First-principles data

formula  symmetry  system  method  remark  m$_{e}$* [m_e]  measured
Zr$_{2}$Se$_{3}$S$_{3}$  Pm, no. 6  -  r2SCAN+rVV10  -  0.74  -
barium zinc molybdenum fluoride BaZnMoF$_{7}$  P2$_{1}$/c, no. 14  -  r2SCAN+U  -  0.61  -
yttrium gallium oxide YGaO$_{3}$  Pm$\bar{3}$m, no. 221  -  WC  -  0.49  -
AcScO2Se  P4mm  -  r²SCAN  -  0.76  -
Tl2UBr6  P-1  -  r2SCAN+rVV10  -  9.60  -
silver neptunium oxide Ag$_{2}$NpO$_{4}$  C2/m, no. 12  -  r²SCAN  -  5.30  -
Ga4Ge2SeS  I-4  -  mBEEF  doubtful: the cell isn't fully relaxed  0.06  -
CsClF  I4/mmm  -  EV93  -  3.25  -
EuGeS3  P-1  -  r2SCAN+rVV10  -  1.70  -
magnesium lead zinc telluride MgPb$_{2}$ZnTe$_{4}$  I$\bar{4}$, no. 82  -  HSE  -  0.43  -
bismuth molybdenum oxide Bi$_{2}$MoO$_{6}$  I$\bar{4}$2m, no. 121  -  r²SCAN  -  0.86  -
TaPbSbO$_{6}$  P$\bar{3}$1c, no. 163  -  r²SCAN  -  0.53  -
Ar  Fm$\bar{3}$m, no. 225  P = 4.5 GPa  TM  -  0.49  Ar (solid, Fm-3m) at ambient pressure: electron mass = 0.5 m_e (from Wannier series of Xe impurity, impurity exciton spectra)
silver zinc cobalt fluoride AgZnCo$_{2}$F$_{8}$  Cmmm, no. 65  -  r2SCAN+U  -  16.00  -
barium cadmium telluride BaCdTe$_{2}$  I$\bar{4}$m2, no. 119  -  SCAN+rVV10  -  0.40  -
C$_{5}$H$_{5}$NO$_{3}$S  P2$_{1}$/c, no. 14  -  HSE03  -  2.19  -
CsSeF6  R-3m  -  r²SCAN  -  6.30  -
C$_{12}$H$_{10}$Cl$_{2}$HgN$_{2}$O$_{4}$  P$\bar{1}$, no. 2  (001) plane strained biaxially by -4.5%  r2SCAN+D3(BJ)  -  4.04  -
pyrite-type SiN$_{2}$  -  +1.2% strain applied along the [001] axis  GGA-PBEsol  -  0.63  -
Cs$_{4}$Se$_{2}$TeS$_{3}$  Cc, no. 9  ordering with P1 symmetry, 62% of pairs unlike  r²SCAN  -  0.61  -
Sn$_{4}$Ge$_{4}$Se$_{5}$Te$_{3}$  Pm, no. 6  -  rev-vdW-DF2  doubtful  0.20  -
cadmium zinc oxide CdZn$_{2}$O$_{3}$  Cc, no. 9  -  r2SCAN, without spin-orbit coupling, over all directions  -  0.14  -
K$_{2}$Mg[B$_{6}$O$_{7}$(OH)$_{6}$]$_{2}$·4H$_{2}$O  P$\bar{1}$, no. 2  -  r²SCAN  -  0.60  -
Ra2PoO  P4/nmm  -  r2SCAN+rVV10  -  0.37  -